VMo₂C₂ (R3̄m) / HSE06 hybrid DFT / electronic density of states near the Fermi level (within about 0.2 eV) 0.382 states/eV per atom
Hf₄SbAs₂P (P6̄m2), (112̄0) slab, film 5.6 angstroms in thickness / DFT (PBEsol) / electronic density of states near the Fermi level (within about 0.2 eV) 0.459 states/eV per atom
RhSb, thin (001)-oriented layer, about 10 Å thick, with arsenic in place of the outermost antimony / DFT-LDA (remark: doubtful) / electronic density of states near the Fermi level (within about 0.2 eV) 0.522 states/eV per atom
Nb₄LiAlC₂ (P6̄m2) / r2SCAN meta-GGA / electronic density of states near the Fermi level (within about 0.2 eV) 0.485 states/eV per atom
SmLa₂O₄Cl (P4/mmm) / PBEsol+SOC / electronic density of states near the Fermi level (within about 0.2 eV) 0.790 states/eV per atom / maximum spin magnetic moment on a single atom 4.935 μ_B / maximum magnitude of the site-projected orbital moment 1.810 μ_B
CoPd₂PtS₆ (R3̄), in the CoPd₂PtSe₆ lattice / r2SCAN meta-GGA / electronic density of states near the Fermi level (within about 0.2 eV) 0.582 states/eV per atom
Sc₂TeS (P6₃/mmc) / HSE06 hybrid DFT / electronic density of states near the Fermi level (within about 0.2 eV) 0.240 states/eV per atom / Voigt–Reuss–Hill shear modulus 50.55 GPa / polycrystalline Young's modulus (Hill) 127.5 GPa / elastic constant C11 134.4 GPa / elastic constant C12 62.96 GPa / elastic constant C13 61.34 GPa
Mn₆FeInO₂ (Fm3̄m) / r2SCAN meta-GGA / electronic density of states near the Fermi level (within about 0.2 eV) 0.512 states/eV per atom / spin polarization ratio near the Fermi energy -41.33 % / Voigt–Reuss–Hill shear modulus 50.23 GPa / polycrystalline Young's modulus (Hill) 119.9 GPa / elastic constant C11 109.6 GPa / elastic constant C12 43.00 GPa
MgLa2 (Cmcm), (100) surface, 5.7 Å film / v2-sregTM / electronic density of states near the Fermi level (within about 0.2 eV) 1.511 states/eV per atom
TaNb₂Mn₃ (P4/mmm) / HSEsol / electronic density of states near the Fermi level (within about 0.2 eV) 0.185 states/eV per atom
Mo3Ru (P4/mmm) / LDA (VWN) / electronic density of states near the Fermi level (within about 0.2 eV) 1.193 states/eV per atom / mean Fermi speed 3.442 10⁵ m/s
Ge₄Si₃C (Pm), biaxial ε∥ = -3.6%, (100) plane / HSE12 / electronic density of states near the Fermi level (within about 0.2 eV) 0.065 states/eV per atom / E_strain 36.22 meV per atom / mean in-plane stress σ∥ (positive = tensile) -9.148 GPa
La₂Pt₂SiGe₃ (Amm2), under uniaxial strain of +3% in the [001] direction, other dimensions fixed / r2SCAN meta-GGA / electronic density of states near the Fermi level (within about 0.2 eV) 0.348 states/eV per atom / uniaxial tensile stress (negative in compression) 4.959 GPa
FeB2 (P6/mmm), on the lattice of TaB2 / DFT (PBEsol) / electronic density of states near the Fermi level (within about 0.2 eV) 0.620 states/eV per atom / mean Fermi speed 3.264 10⁵ m/s / spin polarization ratio near the Fermi energy -4.60 % / Voigt–Reuss–Hill shear modulus 44.47 GPa / polycrystalline Young's modulus (Hill) 115.8 GPa / elastic constant C11 321.4 GPa
RuAg₄Cu₅ (P3m1) / DFT (PBEsol) (remark: doubtful) / electronic density of states near the Fermi level (within about 0.2 eV) 0.487 states/eV per atom / maximum spin magnetic moment on a single atom 0.224 μ_B
Y2ScAu2 (P4/mbm), (100) surface, 11.9 Å film / r2SCAN+SOC / electronic density of states near the Fermi level (within about 0.2 eV) 1.015 states/eV per atom
Fe₄Al₃ (I4/mmm), under uniaxial strain of +4.5% in the [001] direction, other dimensions fixed / HSE06 hybrid DFT / electronic density of states near the Fermi level (within about 0.2 eV) 0.257 states/eV per atom / spin polarization ratio near the Fermi energy -21.96 % / maximum spin magnetic moment on a single atom 3.053 μ_B / E_strain 12.69 meV per atom / uniaxial tensile stress (negative in compression) 6.332 GPa
MnP-type MoAs (Pnma), +6.75% shear strain between [001] and [010] / HSE06 hybrid DFT / electronic density of states near the Fermi level (within about 0.2 eV) 0.384 states/eV per atom / E_strain 16.63 meV per atom / shearing stress 4.689 GPa
Ir₂PtNiAl₄ (P4mm), (1 1 0) slab, film 10.4 angstroms in thickness / BLYP / electronic density of states near the Fermi level (within about 0.2 eV) 0.483 states/eV per atom
ScCu5 (F-43m) / LDA+SOC / electronic density of states near the Fermi level (within about 0.2 eV) 0.575 states/eV per atom
PtCu₂ (Fm3̄m) / r2SCAN meta-GGA / electronic density of states near the Fermi level (within about 0.2 eV) 0.391 states/eV per atom / mean Fermi speed 3.572 10⁵ m/s
Ca₄Zn₃In (I4/mmm), (1 0 0) slab, film 7.8 angstroms in thickness / N12 / electronic density of states near the Fermi level (within about 0.2 eV) 0.893 states/eV per atom
GaB₄N₃P₂ (Cm) / HSE06 hybrid DFT / electronic density of states near the Fermi level (within about 0.2 eV) 0.059 states/eV per atom
Ta2Mo3IrAl2 (P4mm) / HSE06 hybrid DFT / electronic density of states near the Fermi level (within about 0.2 eV) 0.496 states/eV per atom